Calculated properties

Calculations on 84.4GeO<sub>2</sub>–10.4Ga<sub>2</sub>O<sub>3</sub>–5.2Ta<sub>2</sub>O<sub>5</sub> glass (mol%) with r2SCAN+rVV10 (remark: a learned potential made the glass; this method failed its lab check; its conductivities tend to be low) yield a Allen-Feldman thermal conductivity at 300 K of 0.559 W/(m K) and a thermal diffusivity at 300 K of 0.286 mm²/s.
Calculations on 71Ta<sub>2</sub>O<sub>5</sub>–29Y<sub>2</sub>O<sub>3</sub> glass (mol%) with r2SCAN+rVV10 (remark: a learned potential made the glass; this method failed its lab check; its conductivities tend to be low) yield a Allen-Feldman thermal conductivity at 300 K of 0.706 W/(m K) and a thermal diffusivity at 300 K of 0.312 mm²/s.
With r2SCAN+rVV10, we obtain for amorphous Ga21Te79 (remark: a learned potential made the glass; this method failed its lab check; its conductivities tend to be low) a Allen-Feldman thermal conductivity at 300 K of 0.125 W/(m K) and a thermal diffusivity at 300 K of 0.108 mm²/s.
With r2SCAN+rVV10, we obtain for amorphous Si72P28 oxide (remark: a learned potential made the glass; this method failed its lab check; its conductivities tend to be low) a Allen-Feldman thermal conductivity at 300 K of 0.800 W/(m K) and a thermal diffusivity at 300 K of 0.466 mm²/s.
Calculations on Sb<sub>36</sub>Te<sub>38</sub>Se<sub>26</sub> glass with r2SCAN+rVV10 (remark: a learned potential made the glass; this method failed its lab check; its conductivities tend to be low) yield a Allen-Feldman thermal conductivity at 300 K of 0.166 W/(m K) and a thermal diffusivity at 300 K of 0.137 mm²/s.
With r2SCAN+rVV10, we obtain for 79.8HfO<sub>2</sub>–6.7Ta<sub>2</sub>O<sub>5</sub>–5.6Al<sub>2</sub>O<sub>3</sub>–7.9ZrO<sub>2</sub> glass (mol%) (remark: a learned potential made the glass; this method failed its lab check; its conductivities tend to be low) a Allen-Feldman thermal conductivity at 300 K of 0.826 W/(m K) and a thermal diffusivity at 300 K of 0.328 mm²/s.
With r2SCAN+rVV10, we obtain for 86.4HfO<sub>2</sub>–8Sc<sub>2</sub>O<sub>3</sub>–5.7Ta<sub>2</sub>O<sub>5</sub> glass (mol%) (remark: a learned potential made the glass; this method failed its lab check; its conductivities tend to be low) a Allen-Feldman thermal conductivity at 300 K of 0.866 W/(m K) and a thermal diffusivity at 300 K of 0.341 mm²/s.
With r2SCAN+rVV10, we obtain for 51.5In<sub>2</sub>O<sub>3</sub>–28.8GeO<sub>2</sub>–19.7ZnO glass (mol%) (remark: a learned potential made the glass; this method failed its lab check; its conductivities tend to be low) a Allen-Feldman thermal conductivity at 300 K of 0.738 W/(m K) and a thermal diffusivity at 300 K of 0.297 mm²/s.